We ran r²SCAN+rVV10 on NbI₅ in P2₁/c, no. 14 and found that its cell volume V is 909.1 Å³ and its number of atoms in the cell is 24.

When CsCl-type InPd is calculated with DFT-LDA, the cell volume V (2 atoms) is 33.22 Å³.

We ran r²SCAN+rVV10 on Cs2PdF4 in P42/mnm and found that its cell volume V (14 atoms) is 324.9 Å³.

When AlGa₂P₃ in Pmma, no. 51 is calculated with r²SCAN, the cell volume V (12 atoms) is 246.0 Å³.

When Ni3Sn-type AlLa₃ in P6₃/mmc, no. 194 is calculated with r²SCAN, the cell volume V (Z = 2) is 247.6 Å³.

When Ni3(PO4)(P2O7) in P21/c is calculated with r²SCAN, the cell volume V (Z = 4) is 771.1 Å³.

When Al₂Ga₂InP₃Sb₂ in C2, no. 5 is calculated with GGA-PBEsol, the cell volume V is 978.5 Å³, the number of formula units Z is 4 and the volume per atom is 24.46 Å³.

When HgZnTe2 in P-4m2 is calculated with GGA-PBEsol, the cell volume V is 124.4 Å³, the number of formula units Z is 1 and the volume per atom is 31.10 Å³.

When Cu₂Pt₃Ba in P6/mmm, no. 191 is calculated with HSE, the cell volume V is 109.0 Å³ and the number of atoms in the cell is 6.

We ran r²SCAN on Sc2TiCo3 in Cmmm and found that its cell volume V is 176.6 Å³ and its number of atoms in the cell is 12.

When GdLa₅O₈ in P3m1, no. 156 is calculated with r²SCAN, the cell volume V (14 atoms) is 251.2 Å³ and the volume per atom is 17.94 Å³.

We ran vdW-DF-cx on Pb3SnTi2O9 in P-3m1 and found that its cell volume V (Z = 1) is 191.8 Å³.